Simulation summary

We ran r2SCAN on tetragonal Ru$_{4}$SiP in P4mm, no. 99 (remark: the magnetic order is undecided) and found that its net moment per formula unit is 0.00 μB.
When VMn2H2 in C2/m is calculated with r2SCAN, the magnetic moment per formula unit is 0.00 μB.
When Na3ICl2 in Cmcm is calculated with PBE, the net moment is 0.00 μB/formula unit.
When ZnHfRuO6 in P42nm is calculated with r2SCAN (remark: the magnetic order is undecided), the magnetic moment is 0.00 μB/formula unit.
We ran r²SCAN+U+rVV10 on CoWO3(SeO4) in Pbcm and found that its total magnetic moment is 0.00 μB/formula unit.
When orthorhombic Ag$_{2}$PtV$_{3}$O$_{8}$ in Cmc2$_{1}$, no. 36 is calculated with PBE+U (remark: another spin order may be lower), the total spin moment is 5.00 μB per formula unit.
We ran PBE on orthorhombic Ta$_{2}$CrC$_{3}$ in Immm, no. 71 (remark: another spin order may be lower) and found that its net magnetic moment is 2.21 μB per formula unit.
When triclinic Fe$_{3}$Al$_{2}$Ge$_{3}$ in P-1, no. 2 is calculated with LDA, the total magnetic moment is 0.00 μB per formula unit.
When cubic Sr$_{2}$UNiO$_{6}$ in Fm-3m, no. 225 is calculated with PBEsol+SOC (remark: another spin order may be lower), the total spin moment is 1.99 μB per formula unit.
When triclinic HfTiV$_{2}$O$_{8}$ in P1, no. 1 is calculated with PBE+rVV10L (remark: another spin order may be lower), the magnetic moment is 2.00 μB/formula unit.
We ran PBE on tetragonal LaYCr$_{2}$O$_{6}$ in P4/mmm, no. 123 (remark: not the ground state) and found that its net magnetic moment is 6.0 μB/formula unit.
We ran r²SCAN+rVV10 on trigonal CuMgMnPtSe$_{4}$ in P3m1, no. 156 and found that its magnetic moment per formula unit is 0.03 μB.